[PBEsol] layer of sphalerite-structure SiC 20 micrometres thick containing 5 × 10¹⁵ dopants per cubic centimetre: energy relative to the phase-separated binaries = 0.0 meV/atom